DFT results

| Crystal | Space group | Functional | Remark | Result |
|---|---|---|---|---|
| CuHPO3·2H2O | P212121 | DFT (r2SCAN) | - | magnetic moment 0.00 μB per formula unit |
| Al2Fe2Co | C2/m | DFT-PBEsol | another spin order may be lower | net moment 5.73 μB/formula unit |
| Ca2La5Si2 | Cmce | DFT (r2SCAN) | - | total spin moment 0.00 μB per formula unit |
| Ag3IrCl6F2 | C2/m | DFT (r2SCAN) | - | net magnetic moment 1.96 μB/formula unit |
| potassium lanthanum bismuth selenide (K2LaBiSe4) | P2/m | r²SCAN+rVV10 | - | total spin moment per formula unit 0.00 μB |
| Ag2CdGeTeSe3 | Cm | r²SCAN+rVV10 | - | total spin moment 0.00 μB per formula unit |
| rubidium tantalum chloride (RbTaCl6) | C2/c | r²SCAN+rVV10 | - | total magnetic moment per formula unit 0.00 μB |
| strontium hafnium telluride (SrHfTe3) | Pnma | r²SCAN+rVV10 | - | magnetic moment 0.00 μB/formula unit |
| zeta-Ta4C3 | R-3m | DFT (r2SCAN) | - | magnetic moment 0.00 μB/formula unit |
| TiVC | I-42d | DFT (r2SCAN) | - | net magnetic moment 0.00 μB/formula unit |
| Ca2Al4TeSe7 | Pm | DFT (r2SCAN) | - | magnetic moment 0.00 μB per formula unit |
| titanium molybdenum nitride (Ti6Mo2N7) | P4/mmm | DFT (r2SCAN) | - | net magnetic moment 0.00 μB/formula unit |